- Sr2RuPbO6 (P4/mmm): r2SCAN meta-GGA cell volume (Z = 1) 140.0 Å³, volume per atom 14.00 Å³
- MnCoO4H (P2/m): DFT (PBE) conventional cell volume 55.86 Å³, number of formula units Z 1
- Fe2Pt3Ni3 intermetallic (P4mm): MACE-MPA-0 (machine-learned potential) volume of the unit cell (Z = 1) 105.8 Å³, volume per atom 13.23 Å³
- strontium lead telluride (SrPb2Te3) (P-3m1): MS0 unit cell volume 213.4 Å³, number of atoms in the cell 6, volume per atom 35.57 Å³